DFT results

## CH$_3$CsN$_2$O [P2$_1$2$_1$2$_1$]
r2SCAN+rVV10 results
2p orbital population per N atom (occupied states): 4.2
N 2p-band center vs. VBM (occupied states): -3.66 eV
1s orbital population per H atom (occupied states): 0.5
H 1s-band center vs. VBM (occupied states): -7.15 eV

## Ag$_5$PtPd$_2$ [Immm]
r2SCAN results
4d orbital population per Pd atom (occupied states): 9.5
DOS-weighted average of E − E$_F$ over occupied Pd 4d states: -2.18 eV
5d orbital population per Pt atom (occupied states): 9.2
DOS-weighted average of E − E$_F$ over occupied Pt 5d states: -2.31 eV
4d orbital population per Ag atom (occupied states): 9.9
DOS-weighted average of E − E$_F$ over occupied Ag 4d states: -4.55 eV